Computed values

Crystal, Space group, Functional, Total spin moment per formula unit [μB]
Ge11S14, "Amm2, orthorhombic", r2SCAN+D4, 0.00